Computed values

[PBEsol] Cu2ZnGeSTe3 [Amm2], at a pressure of 1.5 GPa: mean density of states in a window of roughly ±0.4 eV centred on EF = 0.325 states/eV per atom
[vdW-DF3-opt2] mitrofanovite Pt3Te4, rhodium incorporated on the platinum sublattice (next to 3 Pt and 3 Te), doped with 16.7% rhodium: mean density of states in a window of roughly ±0.4 eV centred on EF = 0.400 states/eV per atom
[r2SCAN+SOC] TiWMo2Si8 [P4/mmm]: mean density of states in a window of roughly ±0.4 eV centred on EF = 0.212 states/eV per atom
[r2SCAN] Ba2MgAg3Sn4 [C222]: mean density of states in a window of roughly ±0.4 eV centred on EF = 0.402 states/eV per atom
[r2SCAN] LaRhSi3 [Fmm2]: mean density of states in a window of roughly ±0.4 eV centred on EF = 0.316 states/eV per atom, highest Gamma-point phonon wavenumber of the calculated cell = 395.3 cm^-1
[HISS] V6MnCo [Cmmm], at a pressure of 5 GPa: mean density of states in a window of roughly ±0.4 eV centred on EF = 0.632 states/eV per atom
[r2SCAN] Nb3Ti4Ge4 [Immm]: mean density of states in a window of roughly ±0.4 eV centred on EF = 0.663 states/eV per atom
[HSE06+D3(BJ)] NbTeS [P2/m]: mean density of states in a window of roughly ±0.4 eV centred on EF = 0.385 states/eV per atom